| Crystal | Space group | Functional | Unit cell volume (Z = 4) [Å³] |
|---|---|---|---|
| CrO₃ | Ama2 | r2SCAN+D3(BJ) | 222.8 |